{"formula": "cubic Ti3WN4", "sg": "Pm-3m", "case": "Nb as a dilute alloying solute", "xc": "r²SCAN", "remark": "it replaces W", "heat of solution at saturation [eV]": -0.72, "change of volume [Å³ per solute atom]": 1.7}
{"formula": "monoclinic LaYO2(O2)", "sg": "Cm", "xc": "Boltzmann equation in r²SCAN", "share of the lattice thermal conductivity that is tunnelling between modes at 600 K by the Boltzmann equation in r2SCAN [%]": 8.49, "ratio of the best direction's lattice thermal conductivity to the worst's at 600 K by the Boltzmann equation in r2SCAN": 1.33, "lattice thermal conductivity in its worst direction at 600 K by the Boltzmann equation in r2SCAN [W/(m K)]": 3.37, "mean width of the phonons, as a share of their frequency, at 600 K by the Boltzmann equation in r2SCAN [%]": 5.14, "mean lattice thermal conductivity in r2SCAN at 600 K [W/(m K)]": 4.07}
{"formula": "rhombohedral BiMgIn2O6", "sg": "R3", "xc": "r²SCAN", "volume [Å³ per atom]": 12.8}
{"formula": "pyrochlore Lu2Sn2O7(110) on an orthorhombic GeS(001) substrate", "xc": "r²SCAN+rVV10", "work of separation [J/m²]": 0.773, "shortest distance across [Å]": 1.88, "interface dipole [eV]": -1.00}
{"formula": "Ra3CoO5", "sg": "I4/mcm", "xc": "r²SCAN+U", "mean Bader basin volume (Ra) [Å³]": 26.6, "mean Bader basin volume (Co) [Å³]": 8.8, "mean Bader basin volume (O) [Å³]": 15.7}
{"formula": "tetragonal MoPd7", "sg": "I4/mmm", "xc": "r²SCAN", "shear modulus [GPa]": 77, "Young's modulus [GPa]": 204}
{"formula": "Zr6MoIn", "sg": "R-3", "xc": "r²SCAN", "volume [Å³ per atom]": 22.0}
{"formula": "triclinic Ca2ZrTiSi2O10", "sg": "P-1", "case": "point defect Eu_Ca", "xc": "r²SCAN with HSE06 band edges", "remark": "further charges may be stable", "zero phonon line (hole capture at charge 0) [eV]": 3.04, "relaxation energy (hole capture at charge 0) [eV]": 0.75, "mean phonon energy (hole capture at charge 0) [meV]": 70, "lower bound on the Huang Rhys factor (hole capture at charge 0)": 10.8, "classical barrier to nonradiative capture (hole capture at charge 0) [eV]": 1.74, "emission peak if radiative (hole capture at charge 0) [eV]": 2.29}
{"formula": "monoclinic Ga2AlAsTe3", "sg": "Cm", "xc": "r²SCAN+rVV10 and r²SCAN", "elastic constant (C11) [GPa]": 95.5, "elastic constant (C12) [GPa]": 13.4, "elastic constant (C13) [GPa]": 23.0, "elastic constant (C22) [GPa]": 95.1, "elastic constant (C23) [GPa]": 26.3, "elastic constant (C33) [GPa]": 79.0}
{"formula": "orthorhombic Cu2CdZrTe4", "sg": "Aem2", "xc": "PET-MAD-S 1.6 (machine-learned potential)", "remark": "doubtful: the cell is unstable against strain in DFT", "shear modulus (Hill average) [GPa]": 9.88, "Young's modulus (Hill average) [GPa]": 27.69, "Poisson's ratio (Hill average)": 0.401, "longitudinal speed of sound in a polycrystal [km/s]": 3.220, "transverse speed of sound in a polycrystal [km/s]": 1.309, "elastic Debye temperature [K]": 141.6}
{"formula": "monoclinic ZrNbO4", "sg": "P21/c", "xc": "r²SCAN", "states at the Fermi level [per eV per atom]": 0.19}
{"formula": "orthorhombic Y3O4Br", "sg": "Cmcm", "case": "point defect Br_i", "xc": "r²SCAN with HSE06 band edges", "transition level above valence band (0/-1) [eV]": 2.40, "transition level below conduction band (0/-1) [eV]": 3.37}
{"formula": "monoclinic InAl3SbAs3", "sg": "Pm", "case": "constrained to the InGa3SbAs3 lattice", "xc": "MACE-MPA-0 (machine-learned potential)", "remark": "without LO-TO splitting", "top optical phonon [cm⁻¹]": 328}
{"formula": "C8H8I2", "sg": "P21/c", "xc": "HSE", "calculated band gap [eV]": 3.38}
{"formula": "orthorhombic La3Ni3Zn", "sg": "Cmcm", "case": "(010) facet, top layer 2 La, then Ni", "xc": "r²SCAN", "surface energy [J/m²]": 0.91}
{"formula": "monoclinic KTl2WCl8", "sg": "P2/m", "xc": "r²SCAN+U+rVV10", "sizes of spin moments (with spin-orbit coupling, W) [μB]": 0.69}
{"formula": "NdMnGeH", "sg": "P4/nmm", "xc": "r²SCAN", "energy of formation [eV per atom]": -0.74}
{"formula": "Ba2InAlO5", "sg": "Imma", "xc": "r²SCAN", "strongest infrared line [cm-1]": 777, "strongest infrared line's intensity [km/mol]": 884, "total infrared intensity [km/mol]": 6137, "highest polar longitudinal frequency [cm-1]": 843}
{"formula": "monoclinic CuMn2Se4", "sg": "C2/m", "xc": "GGA-PBEsol", "net moment [μB per atom]": 0.85}
{"formula": "monoclinic Pd8BAs2", "sg": "C2/m", "xc": "r²SCAN", "unscreened plasma energy of free electrons [eV]": 4.38, "least unscreened plasma energy over polarisations [eV]": 3.57, "lowest plasmon [eV]": 13.69, "plasmonic quality −ε1/ε2 at 633 nm": 0.17, "sunlight absorbed by an opaque piece [%]": 41, "daylight through a 10 nm film [%]": 28}
{"formula": "tetragonal Ta3Te2", "sg": "I4/mmm", "xc": "r²SCAN+rVV10", "colour CIELAB (L*)": 74, "colour CIELAB (a*)": 0.00, "colour CIELAB (b*)": 3, "colour CIELAB (C*)": 3}
{"formula": "MnHfSnO6", "sg": "P42nm", "xc": "r²SCAN+U", "elastic constant (C11) [GPa]": 283, "elastic constant (C12) [GPa]": 193, "elastic constant (C13) [GPa]": 151, "elastic constant (C33) [GPa]": 449, "elastic constant (C44) [GPa]": 111, "elastic constant (C66) [GPa]": 215}
{"formula": "tetragonal SrTe3", "sg": "P4/mbm", "xc": "GLLB-SC", "remark": "doubtful: the cell's symmetry or starting geometry may have kept it from a lower structure", "hole mass (harmonic mean over directions) [m_e]": 0.328}
{"formula": "AlN", "case": "C_N–Ge_Al", "xc": "HSE", "metastable transition level above valence band (-1/-2) [eV]": 5.02, "metastable transition level below conduction band (-1/-2) [eV]": 0.58}